Simulation summary

| compound | space group | theory | remark | result |
|---|---|---|---|---|
| MAX-phase V2GeC | - | PET-OMat-S (machine-learned potential) | - | cell volume V 95.03 Å³; number of formula units Z 2 |
| N1 Na1 Sn1 | P63mc | DFT-r2SCAN | - | cell volume V 105.8 Å³; number of atoms in the cell 6; volume per atom 17.63 Å³ |
| Co3 Ga2 Ge1 | Cmmm | DFT-HSE06 | - | cell volume V 141.9 Å³; number of atoms in the cell 12 |
| S5 Sc6 | C2/m | DFT-r2SCAN | - | cell volume V 410.5 Å³; number of formula units Z 2; volume per atom 18.66 Å³ |
| RbCl | R3m | DFT-PBEsol | - | cell volume V (hexagonal axes) 419.4 Å³; number of formula units Z 6 |
| WC-type molybdenum monophosphide | - | DFT-r2SCAN | - | cell volume V 28.94 Å³; number of formula units Z 1; volume per atom 14.47 Å³ |
| copper(I) gallium oxide (CuGaO2) | R3m | MACE-MPA-0 (machine-learned potential) | - | cell volume V (hexagonal axes, 12 atoms) 151.2 Å³ |
| high-pressure clinoenstatite (magnesium metasilicate) | - | SevenNet-l3i5 (machine-learned potential) | - | cell volume V (Z = 8) 419.3 Å³ |
| Pd3Cu3Sn2 | Pmmm | DFT-r2SCAN | - | cell volume V 120.3 Å³; number of atoms in the cell 8 |
| SrZrPd2 | P4/mmm | DFT-r2SCAN | - | cell volume V (4 atoms) 88.32 Å³ |
| Ge1 O4 Ra2 | I4/mmm | DFT-r2SCAN | - | cell volume V (Z = 2) 223.3 Å³ |
| Cl6 Pb2 Zn1 | I4/mmm | PET-OMAD-S (machine-learned potential) | - | cell volume V (Z = 2) 417.2 Å³ |
| Pu2Cl2F3 | C2/m | DFT-r2SCAN | - | cell volume V 258.2 Å³; number of atoms in the cell 14 |
| Au1 Ba1 Ge1 | P-6m2 | SCAN | - | cell volume V 83.50 Å³; number of formula units Z 1 |
| Al3 As4 Ga1 In2 N2 | Cm | PET-OMAD-S (machine-learned potential) | - | cell volume V 472.9 Å³; number of formula units Z 2 |
| Cu5 Ge2 Mn1 | Amm2 | SevenNet-0 (machine-learned potential) | not the ground state | cell volume V (16 atoms) 206.2 Å³ |
| silver metagermanate (Ag2GeO3) | Cmc21 | DFT-PBEsol | - | cell volume V (24 atoms) 334.6 Å³ |
| Hg2 Mg1 O3 | Cmc21 | DFT-r2SCAN | - | cell volume V (24 atoms) 369.8 Å³; volume per atom 15.41 Å³ |
| K5OCl | C2/c | r2SCAN+rVV10 | - | cell volume V 1079 Å³; number of atoms in the cell 28 |
| CH4N2Se | P21212 | r2SCAN+D3(BJ) | - | cell volume V (16 atoms) 183.3 Å³ |
| LaYO3 | P3m1 | DFT-PBEsol | - | cell volume V 73.12 Å³; number of formula units Z 1 |
| MnAgIn2Te4 | I-42m | HSE12s | - | cell volume V (Z = 2) 567.7 Å³ |
| platinum (Pt) | - | DFT-r2SCAN | - | cell volume V (4 atoms) 61.33 Å³ |
| Ga6 N1 P3 Sb2 | Cm | SevenNet-0 (machine-learned potential) | - | cell volume V (Z = 2) 519.6 Å³; volume per atom 21.65 Å³ |